Computed values

* Ga2SiTe [Pna21], gap: HSE06, wavelength: 2000, thickness: 500: r²SCAN with independent particles and HSE06's gap, at 2000 nm refractive index at 2000 nm, if that lies below the direct gap 3.389, birefringence at 2000 nm, if that lies below the direct gap 0.073